Crystal & Space group & Method & Remark & Result \\
\hline
amorphous (SiO₂)₀.₈₃(Al₂O₃)₀.₁₃₅(Y₂O₃)₀.₀₃₅ & - & r²SCAN+rVV10 & a learned potential made the glass & density 2.499 g/cm³; Young's modulus 73.141 GPa; mean coordination of the cations 4.163; mean bond length 1.716 Å; formation energy -3.046 eV/atom \\
K2LaAcTe4 & P2/m & r²SCAN+rVV10 & - & bulk modulus 28 GPa \\
Cu(001) on Ca-ended CaSnO3(010) (orthorhombic perovskite structure) & - & r²SCAN+rVV10 with HSE06 band edges & - & electron barrier 0.53 eV \\
C₉H₇FO₂S & P-1 & r²SCAN+rVV10 & - & mean Bader basin volume (C) 11.1 Å³; mean Bader basin volume (H) 5.7 Å³; mean Bader basin volume (O) 18.8 Å³; mean Bader basin volume (S) 6.8 Å³; mean Bader basin volume (F) 15.1 Å³ \\
CuYSrTe₂S & Cmcm & HSE06 + SOC & - & undoped Seebeck coefficient (a, 600 K) 28 μV/K; undoped Seebeck coefficient (b, 600 K) 34 μV/K; undoped Seebeck coefficient (b, 900 K) 43 μV/K; undoped Seebeck coefficient (c, 600 K) -529 μV/K; undoped Seebeck coefficient (c, 900 K) -476 μV/K \\
In₂Rh₃Ti₂ & R-3m & r2SCAN & - & wavelength (dip in reflectance) 610 nm; reflectance (dip in reflectance) 47 % \\
sodium ferrite & P4₁2₁2 & r²SCAN+U & - & bulk modulus 72 GPa \\
Sn₂InNi₄Sb & I4/mmm & rev-vdW-DF2 & - & density of states within about 0.2 eV of the Fermi level 0.624 states/eV per atom \\